Within r²SCAN, the (01-2) facet of Zn8Ge4Si4BiP15 (space group P1) is found to have a surface energy of 0.85 J/m2.